Calculated properties

Task: estimate the r2SCAN result for pyrite-type OsS2 (Pa-3).
Answer: unit cell volume (12 atoms) 179.3 Å³ and volume per atom 14.94 Å³

Task: estimate the r²SCAN+rVV10 result for Rh2MnO5H (P-6m2).
Answer: unit cell volume 87.75 Å³ and number of atoms in the cell 9